## La2Hf2O7 (110) (Fd-3m)/Si (110) (Fd-3m)
r2SCAN+rVV10 results
interfacial work of separation: 1.24 J/m2
minimum interfacial distance: 1.70 Å
potential step due to the interface dipole: -1.95 eV

## In (101) (I4/mmm)/LaNi2 (111) (Fd-3m), fit 4
r2SCAN+rVV10 results
interfacial work of separation: 2.32 J/m2
minimum interfacial distance: 2.53 Å
contact potential difference: 0.703 eV

## WB (001) (I4_1/amd)/HgCdTe2 (001) (P-4m2) [zincblende (100)]
r2SCAN+rVV10 results
remark: this method failed a lab check: work of separation
interfacial work of separation: 0.92 J/m2

## MoO3 (100) (Pnma)/ZnSiAs2 (110) (I-42d)
r2SCAN+rVV10 results
interfacial work of separation: 0.60 J/m2
minimum interfacial distance: 1.68 Å
potential step due to the interface dipole: 1.14 eV

## P4/mmm CoPt(100) on C2/m Al2O3(100)
r2SCAN+rVV10 results
remark: this method failed a lab check: work of separation
interfacial work of separation: 0.757 J/m2

## CuAl (11-2) (C2/m)/HfB2 (10-11) (P6/mmm)
r2SCAN+rVV10 results
interfacial work of separation: 3.24 J/m2
minimum interfacial distance: 2.12 Å
contact potential difference: 0.0390 eV

## BaZrO3 (110) (Pm-3m)/ZnTiO3 (10-14) (R-3)
r2SCAN+rVV10 results
interfacial work of separation: 1.68 J/m2
minimum interfacial distance: 1.87 Å
potential step due to the interface dipole: -1.24 eV

## V3B4 (112) (Immm)/W (110) (Im-3m)
r2SCAN+rVV10 results
interfacial work of separation: 5.73 J/m2
minimum interfacial distance: 2.17 Å
contact potential difference: -0.214 eV

## MnP-structured PdSi (011) with an Au (001) overlayer
r2SCAN+rVV10 results
interfacial work of separation: 2.51 J/m2
interfacial work of adhesion (bounded above by 2γ of the metal): 2.51 J/m2
wetting angle: 37 degrees
metal–substrate distance: 1.62 Å

## Pnma SrHfO3(001) on P31c Si3N4(10-10)
r2SCAN+rVV10 results
interfacial work of separation: 3.56 J/m2
minimum interfacial distance: 1.66 Å
potential step due to the interface dipole: -3.12 eV

## Al-terminated γ-LiAlO2-structured LiAlO2 (101) with an Ag (111) overlayer
r2SCAN+rVV10 results
remark: this method failed a lab check: a work of adhesion's change between two substrates
interfacial work of separation: 0.94 J/m2
interfacial work of adhesion (bounded above by 2γ of the metal): 0.94 J/m2
wetting angle: 104 degrees

## MnPt (001) (P4/mmm)/MnSb (10-10) (P6_3/mmc)
r2SCAN+rVV10 results
interfacial work of separation: 2.24 J/m2
minimum interfacial distance: 2.56 Å
contact potential difference: 0.504 eV

## Pmc21 ScAlN2(100) [wurtzite (11-20)] on I-42m NiSi3P4(101)
r2SCAN+rVV10 results
interfacial work of separation: 2.10 J/m2
minimum interfacial distance: 1.72 Å
potential step due to the interface dipole: -2.93 eV

## CuBr (110) (F-43m)/CaF2 (110) (Fm-3m)
r2SCAN+rVV10 results
interfacial work of separation: 0.28 J/m2
minimum interfacial distance: 2.08 Å
potential step due to the interface dipole: 1.60 eV

## Fe (100) (Im-3m)/Fe3Si (100) (Fm-3m), fit 3
r2SCAN+rVV10 results
interfacial work of separation: 5.77 J/m2
minimum interfacial distance: 2.42 Å
contact potential difference: -0.374 eV

## P3121 BeF2(10-11) on P63mc BeO(11-20)
r2SCAN+rVV10 results
interfacial work of separation: 1.05 J/m2
minimum interfacial distance: 1.59 Å
potential step due to the interface dipole: -0.0801 eV